Calculated properties

[DFT (PBEsol)] Fe13Ga3 (Amm2): net moment per formula unit = 28.06 μB
[DFT (r2SCAN)] PtPd3Mn4 (I4/mmm): net magnetic moment per formula unit = 0.00 μB
[RPBE] CsVBr3 (P63/mmc) (remark: not the ground state): magnetic moment = 3.0 μB/formula unit
[DFT (r2SCAN)] Ca2AgIrO6 (P1): magnetic moment = 0.00 μB per formula unit
[DFT (r2SCAN)] FeRh2Ir (Cmmm): total spin moment per formula unit = 0.00 μB
[DFT (r2SCAN)] Li2CaTa2O7 (Cmcm): magnetic moment per formula unit = 0.00 μB
[DFT (r2SCAN)] Sr6YPd17 (R3m): net moment = 0.00 μB/formula unit
[rev-vdW-DF2] Re4Se3Te5 (P3m1) (remark: another spin order may be lower): magnetic moment = 0.71 μB per formula unit
[r2SCAN+U] Sr2NiRhO6 (P21/c): total magnetic moment per formula unit = 0.00 μB
[r2SCAN+D3] Lu2N2(CN2)3 (P6/mmm): net moment per formula unit = 0.00 μB
[r2SCAN+rVV10] ilmenite-type LiTaO3 (R-3): magnetic moment = 0.00 μB per formula unit
[r2SCAN+rVV10] KTi2F7 (Cmmm) (remark: another spin order may be lower): magnetic moment = 2.0 μB per formula unit
[DFT (r2SCAN)] SrGa2P2 (R-3m): magnetic moment per formula unit = 0.00 μB
[r2SCAN+rVV10] Cs2Co2O5 (Cccm): net moment = 0.00 μB per formula unit
[DFT (PBEsol)] MnFe3Co4 (Cm) (remark: another spin order may be lower): magnetic moment = 16.88 μB per formula unit
[rSCAN] Co3Ir3Al5Ge (Cmm2) (remark: another spin order may be lower): net moment per formula unit = 1.99 μB
[DFT (r2SCAN)] Li4RuGe (Immm): net magnetic moment = 0.00 μB/formula unit
[DFT (r2SCAN)] Li2MgHfS4 (I-4): magnetic moment per formula unit = 0.00 μB
[DFT (r2SCAN)] Sc2AsTe (P63/mmc): magnetic moment = 0.00 μB per formula unit
[DFT (PBEsol)] KAuS2 (Pmmm): net moment = 0.00 μB per formula unit
[DFT (r2SCAN)] Ni2MnGa (I4/mmm): net magnetic moment per formula unit = 4.42 μB
[DFT (r2SCAN)] MnTiTe2 (P-3m1): magnetic moment = 0.00 μB/formula unit
[DFT (r2SCAN)] La2RhGe3 (P6/mmm): total spin moment = 0.00 μB/formula unit
[r2SCAN+D3(BJ)-ATM] MoCu2Al (P63/mmc) (remark: another spin order may be lower): net moment = 1.20 μB/formula unit